Calculated properties

1T-VTe$_{2}$
functional: PBEsol+DMFT
electronic specific heat coefficient: 18.090 mJ/(mol K²)

AgSrO$_{2}$ [C2/m]
functional: DFT (r2SCAN)
heat capacity at 50 K and constant volume: 23.2 J/(mol K)
heat capacity at 100 K and constant volume: 46.4 J/(mol K)
heat capacity at 200 K and constant volume: 74.4 J/(mol K)
heat capacity at 298 K and constant volume: 86.0 J/(mol K)
heat capacity at 600 K and constant volume: 96.0 J/(mol K)
heat capacity at 1000 K and constant volume: 98.4 J/(mol K)

PdF5 [C2/c]
functional: r2SCAN+rVV10
vibrational contribution to the entropy at 50 K: 15.0 J/(mol K)
vibrational contribution to the entropy at 100 K: 43.8 J/(mol K)
vibrational contribution to the entropy at 200 K: 98.4 J/(mol K)
vibrational contribution to the entropy at 298 K: 141.6 J/(mol K)
vibrational contribution to the entropy at 600 K: 234.0 J/(mol K)
vibrational contribution to the entropy at 1000 K: 307.2 J/(mol K)

AgFeCaP [P4/nmm]
functional: DFT (r2SCAN)
E above hull: 102 meV atom⁻¹
E$_{coh}$: 3.81 eV atom⁻¹
DOS at E$_{F}$: 0.41 per eV per atom
bare Sommerfeld coefficient: 3.88 mJ/(mol K²)
mass density: 5.12 g/cc

InPd$_{9}$La$_{2}$ [Cmmm]
functional: DFT (r2SCAN)
E above hull: 19 meV atom⁻¹
E$_{coh}$: 4.63 eV atom⁻¹
DOS at E$_{F}$: 0.45 per eV per atom
bare Sommerfeld coefficient: 12.8 mJ/(mol K²)
mass density: 9.87 g/cc

Sr2Mg3Ag [R-3m]
functional: DFT (r2SCAN)
E above hull: 44 meV atom⁻¹
E$_{coh}$: 2.06 eV atom⁻¹
DOS at E$_{F}$: 0.68 per eV per atom
bare Sommerfeld coefficient: 9.60 mJ/(mol K²)
mass density: 3.39 g/cc

NiCo5Se12 [C2/m]
functional: r2SCAN+rVV10
E above hull: 54 meV atom⁻¹
E$_{coh}$: 3.77 eV atom⁻¹
DOS at E$_{F}$: 0.50 per eV per atom
bare Sommerfeld coefficient: 21.1 mJ/(mol K²)
mass density: 6.58 g/cc

Ag3In2Sn2 [C2/m]
functional: DFT (r2SCAN)
E above hull: 107 meV atom⁻¹
E$_{coh}$: 2.78 eV atom⁻¹
DOS at E$_{F}$: 0.32 per eV per atom
bare Sommerfeld coefficient: 5.32 mJ/(mol K²)
mass density: 8.08 g/cc
spin-orbit-corrected formation energy per atom: 0.066 eV atom⁻¹

AuSn with 5 of 10 Sn atoms replaced by Pb
functional: DFT (r2SCAN)
volume change relative to the constituent elements: 3.21 %
formation enthalpy ΔH$_{f}$: -0.150 eV/atom
energy above competing phases: -0.018 eV/atom

CuPdLa$_{2}$ [P2$_{1}$/m]
functional: DFT (r2SCAN)
E above hull: 14 meV atom⁻¹
E$_{coh}$: 4.45 eV atom⁻¹
DOS at E$_{F}$: 0.94 per eV per atom
bare Sommerfeld coefficient: 8.84 mJ/(mol K²)
mass density: 7.29 g/cc

AlFeSc$_{2}$C [P4/mmm]
functional: DFT (r2SCAN)
E above hull: 92 meV atom⁻¹
E$_{coh}$: 5.24 eV atom⁻¹
DOS at E$_{F}$: 0.39 per eV per atom
bare Sommerfeld coefficient: 4.60 mJ/(mol K²)
mass density: 3.95 g/cc

amorphous Zr67Ni26Al7
functional: DFT (r2SCAN)
remark: a learned potential made the glass
S$_{vib}$(300 K): 4.47 k_B per atom
zero-point energy (ZPE): 27.3 meV atom⁻¹

AuCoBa$_{2}$N [P4/mmm]
functional: PBEsol+DMFT
electronic specific heat coefficient: 29.420 mJ/(mol K²)

Y12Co6Ag [Im-3]
functional: PBEsol+DMFT at 600 K with a fixed double counting
magnetic-ion contribution to the states at the poorer edge of the DMFT gap (0 if there is no gap or a wide band sets it): 0.00 %
electronic heat capacity coefficient by DMFT: 47.9 mJ/(mol K²)

Al$_{5}$Ir$_{2}$ [P6$_{3}$/mmc]
functional: DFT (r2SCAN)
E above hull: 0.0 meV atom⁻¹
E$_{coh}$: 5.42 eV atom⁻¹
DOS at E$_{F}$: 0.08 per eV per atom
bare Sommerfeld coefficient: 1.40 mJ/(mol K²)
mass density: 7.99 g/cc
spin-orbit-corrected formation energy per atom: -0.802 eV atom⁻¹

NiSbTe [P2$_{1}$3]
functional: PBEsol+DMFT
electronic specific heat coefficient: 4.203 mJ/(mol K²)